Computed values

half-Heusler HfRhAs in F-43m / r2SCAN shifted to the HSE06 gap / absorption coefficient at 589 nm from direct transitions: 9.3 per μm / theoretical maximum power conversion efficiency of a 0.5 μm thick solar cell from direct absorption: 29.5 %
Ba2GaSbO6 in Fm-3m / r2SCAN shifted to the HSE06 gap / absorption coefficient at 589 nm from direct transitions: 0.00 per μm / theoretical maximum power conversion efficiency of a 0.5 μm thick solar cell from direct absorption: 9.4 %